Computed values

ilmenite KSbO3 was studied in r2SCAN+rVV10, where its compression modulus equals 82 GPa.
Al2WN3 (I4/mmm) was studied in r2SCAN, where its compression modulus equals 281 GPa.
Y2VPt3Ge4 (P-4m2) was studied in r2SCAN, where its compression modulus equals 137 GPa.
Hf2TiCu (P4/mmm) was studied in r2SCAN, where its compression modulus equals 121 GPa.
ZrCu2Al5 (I4/mmm) was studied in r2SCAN, where its compression modulus equals 121 GPa.
Within r2SCAN, KAlTe2 (I4/mcm) is found to have a compression modulus of 21 GPa.
Within PBEsol, SrCd2PbTeSe3 (Pm) is found to have a compression modulus of 40 GPa.
Within PET-MAD-S 1.6 (machine-learned potential), V2PdAsS4 (P-3m1) is found to have a compression modulus of 100 GPa.
Within r2SCAN, WCoP (Pnma) is found to have a compression modulus of 290 GPa.
Within r2SCAN+rVV10, Ba12GaSi3S20 (Pm) is found to have a compression modulus of 46 GPa.
Within r2SCAN, V2IrC (R3m) is found to have a compression modulus of 291 GPa.
Within r2SCAN+rVV10, La6Bi2TeSe3 (C2/m) is found to have a compression modulus of 65 GPa.
CoNi5Zn4 (P4/mmm) was studied in r2SCAN, where its compression modulus equals 178 GPa.
Within r2SCAN+rVV10, K4BaV2S8 (Ibam) is found to have a compression modulus of 26 GPa.
Within PET-OMat-S (machine-learned potential), Hf4Nb4InGa (Cmmm) is found to have a compression modulus of 122 GPa.
Within PBEsol, Ca8Ge7AsO24 (P-1) is found to have a compression modulus of 181 GPa.
Within AM05, Sn2Te (P63/mmc) is found to have a compression modulus of 47 GPa.
YCr2MoO6 (R3) was studied in r2SCAN+U, where its compression modulus equals 185 GPa.
Within r2SCAN, Ca7Ni4Sn13 (P4/m) is found to have a compression modulus of 61 GPa.
Within r2SCAN, VCoRhPt (Pmmm) is found to have a compression modulus of 210 GPa.
Within MACE-MPA-0 (machine-learned potential), HfZrNi2Si2Ge2 (Pm) (superlattice with 2/2 periodicity) is found to have a compression modulus of 123 GPa.
SrNi2Zn3 (Cmcm) was studied in r2SCAN, where its compression modulus equals 82 GPa.
Within r2SCAN, CaCoN3 (C2/m) is found to have a compression modulus of 61 GPa.
RhSc2AlS6 (R-3) was studied in PBEsol, where its compression modulus equals 77 GPa.